Simulation summary

r²SCAN predicts that Nb6GeSb (space group Pm-3) has a colour CIELAB (L*) of 80, a colour CIELAB (a*) of 0.00, a colour CIELAB (b*) of 1 and a colour CIELAB (C*) of 1.